We ran r2SCAN on Zr3Pt2In3 (space group P-62m) and found that its bulk resistivity times mean free path along the axis where the product is largest is 33.4 ×10⁻¹⁶ Ω m². We ran r2SCAN on monoclinic Y2RuSi (space group P2_1/m, monoclinic) and found that its bulk resistivity times mean free path along the axis where the product is largest is 38.8 ×10⁻¹⁶ Ω m². We ran r2SCAN on orthorhombic La2Rh2In (space group Immm, orthorhombic) and found that its bulk resistivity times mean free path along the axis where the product is largest is 22.2 ×10⁻¹⁶ Ω m². We ran r2SCAN on Hf2Ni4GaAl (space group P-3m1) and found that its bulk resistivity times mean free path along the axis where the product is largest is 17.5 ×10⁻¹⁶ Ω m².